B2 Hf1 Re1 (Amm2) by HSE06 hybrid DFT -> electronic density of states near the Fermi level (within about 0.2 eV) 0.331 states/eV per atom, average Fermi velocity 5.592 10⁵ m/s
Fe2Ni2PdPt2 (C2/m) by r2SCAN meta-GGA -> Fe spin moment magnitude (with SOC) 3.23 Bohr magnetons, Ni spin moment magnitude (with SOC) 0.82 Bohr magnetons, Pd spin moment magnitude (with SOC) 0.27 Bohr magnetons, Pt spin moment magnitude (with SOC) 0.38 Bohr magnetons, total spin magnetic moment with spin-orbit coupling 8.73 μB per formula unit
NiAs-type ScTe, under uniaxial strain of +1% in the [1-100] direction by DFT (PBEsol) -> min. optical phonon freq. at Γ (imag. as negative) 119.7 cm^-1
Ir1 Mo4 Zr9 (P63/mmc) by r2SCAN meta-GGA -> N(EF) including spin-orbit coupling 0.86 per eV per atom
X1-Lu2SiO5, point defect Lu_i, in the growth regime where the defect forms most readily by r2SCAN with HSE06 band edges -> ΔHf (EF = E_VBM + Eg/2) 3.55 eV
Cs1 O8 Os1 P2 (P-3) by r2SCAN meta-GGA -> E_above_hull 0.0 meV per atom, cohesive energy per atom 5.21 eV atom⁻¹, ρ 4.52 g/cm3, formation energy with SOC -2.020 eV atom⁻¹
LaRuGa (P4/nmm) by r2SCAN meta-GGA -> spectral reflectance R(λ) at 450 nm 49 %, spectral reflectance R(λ) at 550 nm 55 %, spectral reflectance R(λ) at 633 nm 53 %, spectral reflectance R(λ) at 650 nm 52 %
CsLaSTe (R3m), (11-20) surface, 11.2 Å film by r2SCAN meta-GGA -> calculated minimum vertical band gap 1.979 eV
Cl6 K2 Mn1 Sr1 (P21/c) by r2SCAN+U+rVV10 -> Bader partial charge averaged over K sites 0.87 e, Bader partial charge averaged over Sr sites 1.61 e, Bader partial charge averaged over Mn sites 1.47 e, Bader partial charge averaged over Cl sites -0.80 e
Cl14 Mn3 Na6 (P3) by r2SCAN+U+rVV10 -> Weiss temperature 1.4 K
Er3 Ga1 Te2 (Immm) by r2SCAN+rVV10 (remark: 4f moments left out) -> net magnetic moment μ 0.00 μ_B/atom
amorphous 90SiO2–10ZrO2 (mol%) by r2SCAN+rVV10 (remark: a learned potential made the glass) -> mass density 2.489 g/cm3, elastic modulus 67.340 GPa, average cation coordination number 4.135, mean bond length ⟨d⟩ 1.674 Å, formation energy per atom (E_form) -3.021 eV atom⁻¹
Ag6 Ca1 La5 (Cmmm) by r2SCAN meta-GGA -> position of the reflectivity dip 610 nm, R at the reflectance dip 48 %
Al3 Ge2 La3 Rh1 (P-62m) by DFT (PBEsol) -> average volume per atom 21.8 Å³/atom
In1 Ni4 Y1 (F-43m) by r2SCAN meta-GGA -> unscreened Drude plasma energy 3.18 eV, lowest plasmon frequency 13.86 eV, Q_LSP (−ε′/ε″) at 633 nm 0.47, solar absorptivity of the opaque material 39 %, T_lum (film thickness 10 nm) 33 %, average interband contribution to Im(ε) in the 800–2500 nm range 53
Sn2 Sr1 Zn2 (C2/m) by r2SCAN meta-GGA -> C11 83.2 GPa, C12 31.2 GPa, C13 33.7 GPa, C22 116 GPa, C23 24.9 GPa, C33 93.0 GPa
Pd1 Pt5 (P4/mmm) by r2SCAN meta-GGA -> spectral reflectance R(λ) at 450 nm 72 %, spectral reflectance R(λ) at 550 nm 77 %, spectral reflectance R(λ) at 633 nm 79 %, spectral reflectance R(λ) at 650 nm 79 %
C2 N2 Nb3 Ta1 (P3m1) by DFT (PBEsol) -> average volume per atom 11.0 Å³/atom
orthorhombic Y2TiO5 (Pnma), point defect Nb_Ti by HSE06 hybrid DFT -> (+1/0) level relative to the valence band maximum 4.12 eV, (+1/0) level's depth below the conduction band minimum 1.07 eV, (0/-1) level relative to the valence band maximum 5.07 eV, (0/-1) level's depth below the conduction band minimum 0.12 eV
Li8 O6 Ta1 (P-1) by r2SCAN meta-GGA -> max. atomic moment 0.37 Bohr magnetons, magnetization 0.00 T, ferromagnetic stabilization energy relative to the lowest competing magnetic order -8 meV per magnetic atom
In4 Ir1 Pd1 Sc2 (Amm2) by r2SCAN meta-GGA -> formation enthalpy -0.60 eV atom⁻¹
Cu4 Ga1 Zn3 (R-3m) by r2SCAN meta-GGA -> RMS Fermi velocity vF,rms 13.50 10⁵ m/s, unscreened plasma frequency along a 9.05 eV, plasma frequency along the b axis 9.05 eV, plasma frequency ωp along c 8.56 eV
Cu1 P2 Sc6 (P-62m) by LDA (VWN) -> electronic density of states near the Fermi level (within about 0.2 eV) 1.777 states/eV per atom, maximum atom-resolved spin moment 0.004 Bohr magnetons
NaCoHfS3 (P21/m) by r2SCAN meta-GGA -> average spin moment per Co atom including induced moments 2 Bohr magnetons